{"compound": "Mg2CuAgSb2", "space_group": "P-4m2, no. 115", "method": "WC", "volume of the conventional unit cell (Z = 1) [Å³]": 129.8, "volume per atom [Å³]": 21.64}
{"compound": "TlBe2F5", "space_group": "P4_132, no. 213", "method": "r2SCAN", "volume of the conventional unit cell (Z = 4) [Å³]": 458.6}
{"compound": "In2GaAlP4", "space_group": "R3m, no. 160", "method": "PBEsol", "volume of the conventional unit cell (hexagonal axes) [Å³]": 546.3, "number of atoms in the cell": 24}
{"compound": "ZrTi2VC4", "space_group": "C2/m, no. 12", "method": "r2SCAN", "volume of the conventional unit cell (Z = 2) [Å³]": 169.5}
{"compound": "BiScTe3", "space_group": "R3m, no. 160", "method": "HSE06+D3", "volume of the conventional unit cell (hexagonal axes) [Å³]": 448.1, "number of formula units Z": 3}